r²SCAN run on orthorhombic calcium tin phosphide (Ca5Sn2P6) in Pbam, Mössbauer hyperfine parameters of 119Sn finished: Sn isomer shift δ (vs. CaSnO3 or SnO2) = 1.50 mm/s, ΔE_Q(Sn) = 0.35 mm/s, V_zz(Sn) = -3.87 ×10²¹ V/m², EFG asymmetry parameter η at the Sn site = 0.72
r²SCAN run on Ba5As3 in P63/mcm finished: unit cell dimension a = 9.507 angstrom, length of lattice vector c = 7.752 angstrom, mass density = 4.988 g/cm³, mean nearest-neighbor separation = 3.339 angstrom, minimum first-shell coordination distance d_min of As = 3.280 angstrom, longest As–neighbour distance in the first coordination sphere = 3.516 angstrom
r²SCAN run on tetragonal Sr4La2MgRu2O12 in P4/nmm finished: total magnetic moment per atom = 0.2 μB per atom
r2SCAN+U run on CrVMoO7 in P-1 finished: bulk modulus K = 87 GPa
r²SCAN run on tetragonal strontium magnesium tungstate in I4/m finished: VB1–VB2 splitting = 0.00 eV
r²SCAN run on CuAuSe2S2 in P21/m, at 600 K finished: lattice thermal conductivity along the a axis = 1.2 W/m·K, b-direction phonon thermal conductivity k_ph = 2.7 W/m·K, κ_lat (c axis) = 3.1 W/m·K
GGA-PBEsol run on tetragonal vanadium niobium carbide (V4NbC4) in I4/m finished: average volume per atom = 10 A^3/atom
r²SCAN run on trigonal rubidium sodium ruthenium oxide (Rb3NaRu2O8) in P-3m1 finished: Rb 4p orbital occupancy per atom = 6.0, normalized first moment of the occupied Rb 4p projected density of states about the VBM = -10.40 eV, Ru 4d orbital occupancy per atom = 5.5, normalized first moment of the occupied Ru 4d projected density of states about the VBM = -5.75 eV, O 2p orbital occupancy per atom = 4.8, normalized first moment of the occupied O 2p projected density of states about the VBM = -3.74 eV
r2SCAN+D4 run on Si5Te6 in R-3m finished: formation energy = 0.1 eV/atom
DD-RSH-CAM run on tetragonal barium copper sulfide fluoride in P4/nmm, Cu vacancy (V_Cu) finished: (−1/0) thermodynamic transition level above the valence band edge = 0.12 eV, (−1/0) thermodynamic transition level below the conduction band edge = 3.63 eV
r²SCAN run on cubic nickel zinc antimonide (NiZnSb) in F-43m finished: shear modulus of elasticity = 41.2 GPa, tensile modulus = 110 GPa, Poisson's ratio (μ) = 0.34, mass density = 8.03 g/cm³, bulk modulus = 112 GPa, elastic anisotropy index Aᵁ = 0.09
PBEsol+DMFT run on CuGeO3 in P21/c, (010) surface, 10.1 Å film finished: largest long-lived d-shell local moment in the paramagnetic state = 0.878 μ_B, max. instantaneous d moment = 0.951 μ_B
r2SCAN with HSE06 band edges run on hexagonal Ba3Te2O9 in P63/mmc, As-on-Te substitution (As_Te) (remark: further charges may be stable) finished: emission FWHM at room temperature for electron capture in charge state 0 = 0.69 eV
r2SCAN+rVV10 run on orthorhombic titanium tantalum sulfide (Ti2TaS5) in Cmcm finished: formation energy = -1.5 eV/atom
r²SCAN run on monoclinic yttrium aluminum nitride (YAl3N4) in Cm finished: highest lattice vibrational frequency = 837 cm⁻¹, highest Γ-point LO phonon wavenumber = 837 cm⁻¹, DOS-weighted average phonon frequency ω_av = 451 cm⁻¹, Debye temperature from the mean phonon frequency = 865 K, largest phonon band gap = 0 cm⁻¹, vibrational energy at 0 K = 83.8 meV/atom
r2SCAN with spin–orbit coupling run on GaAl7N8 in Cm, electrons finished: thermopower at 900 K for a doping level of 1e+18 cm⁻³ = -484 uV/K, thermopower at 900 K for a doping level of 1e+19 cm⁻³ = -289 uV/K, thermopower at 900 K for a doping level of 1e+20 cm⁻³ = -118 uV/K
r²SCAN run on hexagonal calcium silicofluoride in P63/m finished: average volume per atom = 13 A^3/atom
the bands' velocities (r2SCAN, with PBEsol's spin-orbit correction) run on tetragonal intermetallic Ta2PtBe2 in P4/mbm finished: unscreened free-carrier plasma energy (r2SCAN meta-GGA, any SOC correction included) = 2.59 eV
r2SCAN+U+rVV10 run on rhombohedral FeC4O4·2H2O in R-3 finished: average spin moment m_s per Fe site including the moments it induces = 4 μ_B
HSE06, as a correction to r2SCAN+rVV10 run on monoclinic MgTeO4 in P2/c, (010) facet (remark: about 0.4 eV more on a face of like energy) finished: surface IP (HSE06, most stable facet) = 8.47 eV, surface HSE06 electron affinity = 4.54 eV
r2SCAN+rVV10 run on monoclinic silver telluride (Ag5Te6) in C2/m finished: g(E_F) = 0.56 per eV per atom
r²SCAN run on orthorhombic intermetallic BaPd2Al3 in Cmcm finished: L* (CIELAB colour) = 77, a* value = 2, b* (CIELAB color) = 2, CIE 1976 a,b chroma = 3
r2SCAN+rVV10 run on triclinic C16H17ClN4OS in P-1 finished: average volume of carbon atoms by Bader partitioning = 9.2 Å³, average volume of hydrogen atoms by Bader partitioning = 5.7 Å³, average volume of oxygen atoms by Bader partitioning = 16.5 Å³, average volume of nitrogen atoms by Bader partitioning = 15.7 Å³, average volume of sulfur atoms by Bader partitioning = 33.5 Å³, average volume of chlorine atoms by Bader partitioning = 29.8 Å³
HSE06 run on orthorhombic bismuth scandium sulfide (Bi3ScS6) in Pnnm finished: computed direct gap E_g^dir = 2.38 eV, mass density = 5.66 g/cm³, energy relative to competing phases = 16 meV/atom
DD-RSH-CAM run on orthorhombic rubidium potassium sulfide (RbKS) in Pnma, H in an interstitial position (H_i) finished: (−1/+1) thermodynamic transition level above the valence band edge = 3.32 eV, (−1/+1) thermodynamic transition level below the conduction band edge = 1.41 eV
r2SCAN+rVV10 with HSE06 band edges run on 1T-HfS2 in P-3m1, V on Hf's site finished: ZPL position for electron capture by a center of charge 0 = 1.11 eV, relaxation energy for electron capture in charge state 0 = 0.40 eV, average phonon energy ⟨ħω⟩ for electron trapping at a defect of charge 0 = 33 meV, S (Huang–Rhys, lower bound) for e⁻ capture at q = 0 = 11.9, configuration-coordinate crossing-point barrier for electron capture by the 0 charge state = 0.32 eV, PL band maximum ħω_max for radiative capture of a CBM electron in charge state 0 = 0.72 eV
r2SCAN with HSE06 band edges run on 6H-SiC (000-1)–In interface (remark: this method failed its lab check) finished: electron injection barrier = 2.35 eV, hole injection barrier = 0.56 eV [measured: In on SiC (6H): Schottky barrier for electrons 0.84 eV (300 K, n-type, I-V)]
r²SCAN run on rhombohedral ZnAlAsSe in R3m finished: electron effective mass for density of states calculations = 0.15 m0, N_c at room temperature = 1.4e+18 cm⁻³, energy difference between the first and second conduction bands = 0.91 eV, m_h = 0.53 m0, m_dh* = 1.3 m0, VB effective density of states at room temperature = 3.8e+19 cm⁻³
r2SCAN+rVV10 run on cubic Rb8Zr6GeBr20 in Fm-3m finished: Zr–Ge nearest-neighbor distance = 2.49 angstrom, Zr–Br nearest-neighbor distance = 2.78 angstrom, Rb–Br nearest-neighbor distance = 3.13 angstrom
r2SCAN+rVV10 with HSE06 band edges run on rhombohedral Sr4Se3S in R-3m, N-on-S substitution (N_S) finished: ZPL position for electron capture by a center of charge 0 = 1.64 eV, relaxation energy for electron capture in charge state 0 = 0.63 eV, average phonon energy ⟨ħω⟩ for electron trapping at a defect of charge 0 = 19 meV, S (Huang–Rhys, lower bound) for e⁻ capture at q = 0 = 33.5, configuration-coordinate crossing-point barrier for electron capture by the 0 charge state = 0.41 eV, PL band maximum ħω_max for radiative capture of a CBM electron in charge state 0 = 1.01 eV
r²SCAN run on CsNa2LiH4 in Cmcm finished: average Cs Bader charge = 0.73 e, average Na Bader charge = 0.84 e, average Li Bader charge = 0.87 e, average H Bader charge = -0.82 e
r²SCAN run on monoclinic Ba3Ca2Si2N6 in C2/c finished: bulk modulus K = 83 GPa